{"compound": "Ti2NbRu", "space_group": "P4/mmm, tetragonal", "method": "DFT (r2SCAN)", "volume [Å³ per atom]": 15.9}
{"compound": "CaScAgAu", "space_group": "F-43m", "method": "DFT (r2SCAN)", "states at the Fermi level per eV per atom of its element (Ca 3d)": 0.44, "states at the Fermi level per eV per atom of its element (Sc 3d)": 1.20, "states at the Fermi level per eV per atom of its element (Ag 4d)": 0.059, "states at the Fermi level per eV per atom of its element (Au 5d)": 0.083}